DFT (PBEsol) gives Zn5Hg3S5Se3 (P3m1) a cell volume V of 361.7 Å³, a number of atoms in the cell of 16 and a volume per atom of 22.61 Å³.
r2SCAN+rVV10 predicts that Mn2RbPSe (I4mm) has a cell volume V of 236.8 Å³ and a number of atoms in the cell of 10.
HSE06 hybrid DFT gives Bi2SnPbCs2 (P3m1) a volume of the conventional unit cell (6 atoms) of 269.1 Å³ and a volume per atom of 44.85 Å³.
DFT (PBEsol) predicts that ZrHf3N2 (Amm2) has a conventional cell volume of 182.9 Å³ and a number of atoms in the cell of 12.
r2SCAN+rVV10 gives MnBrCl (P3m1) a unit cell volume of 73.26 Å³ and a number of atoms in the cell of 3.
DFT-LDA gives GaNaTe2 (I-42d) a cell volume V (Z = 4) of 506.2 Å³.
GFN1-xTB (tight binding) gives SiGe (Pm) a unit-cell volume of 370.0 Å³, a number of formula units Z of 8 and a volume per atom of 23.12 Å³.
HSE06+D3 gives AuS2Cl (C2221) a unit cell volume (Z = 4) of 403.2 Å³ and a volume per atom of 25.20 Å³.
DFT (PBEsol) predicts that CuTi2ZrN (P4/mmm) has a cell volume (5 atoms) of 71.63 Å³.
PET-OMAD-S (machine-learned potential) gives AlGa5N6 (R3) a volume of the conventional unit cell (hexagonal axes, Z = 3) of 404.1 Å³.
PET-OMat-S (machine-learned potential) gives Ga2Ni3Mn (P-3m1) a unit cell volume (6 atoms) of 73.49 Å³ and a volume per atom of 12.25 Å³.
r2SCAN meta-GGA gives EuLiAs (Pnma) a volume of the unit cell (Z = 4) of 262.8 Å³ and a volume per atom of 21.90 Å³.
r2SCAN+D3(BJ) predicts that Bi2STeBr2 (P3m1) has a cell volume of 195.3 Å³ and a number of formula units Z of 1.
DFT (PBEsol) gives Sr3Mg3As4P2 (P-62m) (remark: doubtful: the cells may differ in a second way, such as a distortion that only some of them made, so their differences needn't come from the stated change) a unit cell volume (Z = 1) of 293.0 Å³ and a volume per atom of 24.42 Å³.
PET-OMat-S (machine-learned potential) gives CuIrMo2 (P4mm) a unit cell volume (Z = 1) of 58.37 Å³ and a volume per atom of 14.59 Å³.
DFT (PBEsol) predicts that YbAl26B54 (P6/mmm) has a cell volume (81 atoms) of 693.4 Å³.